Computed values

| formula | symmetry | method | remark | incompressibility [GPa] |
|---|---|---|---|---|
| hexagonal KZnP | P6$_{3}$/mmc | r²SCAN | - | 42 |
| tetragonal MgAg$_{2}$MoSe$_{4}$ | I$\bar{4}$ | PET-OMat-S (machine-learned potential) | not the ground state | 49 |
| cubic WFe$_{3}$ | Fm$\bar{3}$m | r²SCAN | - | 217 |
| PdInSn | P42/mmc | PBEsol | - | 90 |
| Mn2AsTe | P-6m2 | r²SCAN | - | 65 |
| La2IrSn3 | Cm | r²SCAN | - | 71 |
| tetragonal Pd$_{9}$AgBi$_{2}$ | P4/mmm | r²SCAN | - | 147 |
| C15 LaNi$_{2}$ | - | MACE-MPA-0 (machine-learned potential) | - | 101 |